{"formula": "NbLiCs2S4", "sg": "P-1", "xc": "r2SCAN and r2SCAN+rVV10", "low-frequency dielectric constant": 7.1}
{"formula": "PtGeSeS2", "sg": "C2/m", "case": "negative charge carriers (e⁻)", "xc": "HSE06 with spin–orbit coupling", "absolute Seebeck coefficient S(T = 900 K) at doping level N = 1e+18 cm⁻³ [uV/K]": -538, "absolute Seebeck coefficient S(T = 900 K) at doping level N = 1e+19 cm⁻³ [uV/K]": -343, "absolute Seebeck coefficient S(T = 900 K) at doping level N = 1e+20 cm⁻³ [uV/K]": -173, "absolute Seebeck coefficient S(T = 900 K) at doping level N = 1e+21 cm⁻³ [uV/K]": -96}
{"formula": "GaLiBr3", "sg": "P21/m", "xc": "r2SCAN+rVV10", "electron DOS mass m_de [m0]": 1.6, "conduction-band effective DOS at 300 K [cm⁻³]": 5.2e+19, "energy distance from the lowest conduction band to the next [eV]": 0.24, "m_h* [m0]": 3.5, "valence-band density-of-states effective mass [m0]": 6.2, "valence band effective density of states N_v at 300 K [cm⁻³]": 3.9e+20}
{"formula": "Zr2MgC", "sg": "P63/mmc", "xc": "r²SCAN", "formation energy per atom [eV atom⁻¹]": -0.57}
{"formula": "CuPd3Ca2Si4", "sg": "P-4m2", "xc": "r²SCAN", "color coordinate L*": 85, "color coordinate a*": -1, "CIE 1976 b* coordinate": 12, "metric chroma C*_ab": 12}
{"formula": "B2 OsTi", "xc": "r²SCAN", "magnetic moment per atom [μB per atom]": 0.00}
{"formula": "Sr2SnBi2", "sg": "Immm", "xc": "r2SCAN+rVV10", "remark": "metallic, and in good metals electrons carry most of the heat", "Pugh ratio (K/G)": 1.77, "P-wave velocity V_P [km s⁻¹]": 3.17, "transverse speed of sound [km s⁻¹]": 1.80, "mean sound speed [km s⁻¹]": 2.00, "Debye characteristic temperature [K]": 183, "amorphous limit of the lattice thermal conductivity [W m-1 K-1]": 0.36}
{"formula": "O1-NiO2", "sg": "P-3m1", "case": "-0.8% axial strain in the [1-100] direction", "xc": "rVV10", "remark": "doubtful: it relaxed to a cell whose proportions differ from the given one's by over 8%", "mean atomic volume [Å3/atom]": 9.9}
{"formula": "LaSeF(0001)/K2Se3(110) interface", "xc": "r2SCAN+rVV10 with HSE06 band edges", "ΔE_v (LaSeF relative to K2Se3) [eV]": -0.10, "ΔE_c (LaSeF relative to K2Se3) [eV]": 0.86}
{"formula": "TcCu2KBr8", "sg": "P-1", "xc": "r2SCAN+U+rVV10", "formation energy per atom [eV atom⁻¹]": -0.75}
{"formula": "NH7ZnP2O8", "sg": "P21/c", "xc": "r2SCAN+rVV10", "C46 [GPa]": 6.9}
{"formula": "non-crystalline Si0.72Ca0.16P0.06Ti0.06O1.87", "xc": "r2SCAN+rVV10", "remark": "a learned potential made the glass", "vibrational specific heat (harmonic, T = 100 K) [J g⁻¹ K⁻¹]": 0.272, "vibrational specific heat (harmonic, T = 150 K) [J g⁻¹ K⁻¹]": 0.420, "vibrational specific heat (harmonic, T = 200 K) [J g⁻¹ K⁻¹]": 0.542, "vibrational specific heat (harmonic, T = 250 K) [J g⁻¹ K⁻¹]": 0.643, "vibrational specific heat (harmonic, T = 300 K) [J g⁻¹ K⁻¹]": 0.726, "vibrational specific heat (harmonic, T = 400 K) [J g⁻¹ K⁻¹]": 0.851}
{"formula": "Co4TaB2", "sg": "Cmmm", "xc": "r²SCAN", "mean atomic volume [Å3/atom]": 9.9}
{"formula": "In5Bi", "sg": "Cmmm", "xc": "r²SCAN", "unscreened free-carrier plasma energy ħω_p [eV]": 7.11, "lowest principal unscreened plasma frequency [eV]": 6.82, "ħω of the lowest plasmon [eV]": 11.13, "plasmonic figure of merit −ε′/ε″ at 633 nm": 1.3, "solar absorptance α_s (opaque) [%]": 15, "daylight transmission at 10 nm thickness [%]": 13}
{"formula": "Ta2ZnO6", "sg": "Imm2", "case": "negative charge carriers (e⁻)", "xc": "HSE06 with spin–orbit coupling", "absolute Seebeck coefficient S(T = 300 K) at doping level N = 1e+18 cm⁻³ [uV/K]": -578, "absolute Seebeck coefficient S(T = 300 K) at doping level N = 1e+19 cm⁻³ [uV/K]": -385, "absolute Seebeck coefficient S(T = 300 K) at doping level N = 1e+20 cm⁻³ [uV/K]": -222, "absolute Seebeck coefficient S(T = 300 K) at doping level N = 1e+21 cm⁻³ [uV/K]": -69}
{"formula": "LaO2H2I", "sg": "P21/m", "xc": "r2SCAN shifted to the HSE06 gap", "principal refractive index at 589 nm (axis close to the bc-plane normal)": 2.02, "refractive index along the b axis at 589 nm": 2.06, "n(589 nm) at 4° from c": 2.09}
{"formula": "SrCoS2O8", "sg": "R-3", "xc": "r2SCAN+U", "μ_0M_s [T]": 0.25}
{"formula": "Pt3CaAs", "sg": "I4mm", "xc": "r²SCAN", "bulk modulus B_0 [GPa]": 147}
{"formula": "Ag5Zr3", "sg": "P4/mmm", "xc": "r²SCAN", "electronic DOS at the Fermi energy [per eV per atom]": 0.49}
{"formula": "BaMgAuAl2", "sg": "Imm2", "xc": "r²SCAN", "width of the hyperbolic region [eV]": 0.00, "average interband contribution to Im(ε) in the 800–2500 nm range": 30}
{"formula": "Pd2ScZn2", "sg": "C2/m", "xc": "WC", "formation energy per atom [eV atom⁻¹]": -0.66}
{"formula": "Al2MgGeN4(1 1 0) surface", "sg": "I-42m", "xc": "r²SCAN", "surface energy [J m-2]": 2.22}
{"formula": "ZnAgCaSi2", "sg": "I-4m2", "case": "under biaxial strain of -1.5% in the (001) plane", "xc": "PET-OMat-S (machine-learned potential)", "lowest Γ-point phonon frequency excluding acoustic modes (imaginary reported as negative) [cm-1]": 93.35}
{"formula": "LaY2Pd4Ga2", "sg": "C2/m", "xc": "r²SCAN", "C44 [GPa]": 39.2, "C55 [GPa]": 25.2, "C66 [GPa]": 21.7, "C15 [GPa]": -6.0, "C25 [GPa]": -1.9, "C35 [GPa]": 7.1}
{"formula": "AlPt2Ba", "sg": "Pmmn", "xc": "r²SCAN", "magnetic moment per atom [μB per atom]": 0.00}
{"formula": "SnTiS4", "sg": "Cm", "xc": "PBEsol+DMFT", "largest persistent d-electron local moment in the paramagnet [μ_B]": 0.024, "largest instantaneous d-electron local moment [μ_B]": 1.414}
{"formula": "Ga3NiHf2", "sg": "R-3m", "xc": "r²SCAN", "magnetic moment per atom [μB per atom]": 0.00}
{"formula": "Fe6CoGe", "sg": "R-3m", "xc": "r²SCAN", "shear modulus μ [GPa]": 85, "Young's modulus [GPa]": 220}
{"formula": "Sc2MnTeO8(1 1 2) surface", "sg": "Cmmm", "case": "4 O termination above MnSc2Te", "xc": "r2SCAN+U", "surface energy [J m-2]": 1.42}
{"formula": "Sn4Ti6Pa", "sg": "R-3m", "xc": "r²SCAN", "unsigned on-site spin magnetic moment (Pa, w/ SOC) [μ_B]": 0.73, "unsigned on-site spin magnetic moment (Ti, w/ SOC) [μ_B]": 0.73, "net spin moment μ_S from a spin-orbit calculation [μB per formula unit]": 4.55}
{"formula": "NbSi(0 1 0) surface", "sg": "Cmcm", "case": "Si termination above Nb", "xc": "r²SCAN", "work function Φ [eV]": 4.56}
{"formula": "La3Bi2Ga3O12", "sg": "P1", "xc": "DD-r2SCANH with spin-orbit coupling", "calculated E_gap [eV]": 3.67}